At the HISS+SOC level, Sc₃Se₂S₂ in C2/m shows a cell volume V of 295.5 Å³, a number of atoms in the cell of 14 and a volume per atom of 21.11 Å³. According to SCAN, zinc-blende BeSe in F-43m has a cell volume V (Z = 4) of 137.4 Å³. According to r2SCAN meta-GGA, Ti₄ScN₅ in C2/m has a cell volume V of 196.0 Å³ and a number of formula units Z of 2. At the r2SCAN meta-GGA level, Sc4In2O9 in P-3c1 shows a cell volume V (30 atoms) of 361.5 Å³. According to r2SCAN meta-GGA, Ir₇Co₂Mn in Pm has a cell volume V (10 atoms) of 135.9 Å³ and a volume per atom of 13.59 Å³. According to r2SCAN meta-GGA, rhombohedral bismuth telluride in R-3m has a cell volume V (hexagonal axes, Z = 3) of 548.2 Å³ and a volume per atom of 36.55 Å³. At the r2SCAN meta-GGA level, molybdenum dinitride in P-6m2 shows a cell volume V of 28.35 Å³, a number of atoms in the cell of 3 and a volume per atom of 9.450 Å³. At the r2SCAN meta-GGA level, NiCo₃Fe₃ in I4mm shows a cell volume V (Z = 2) of 157.2 Å³.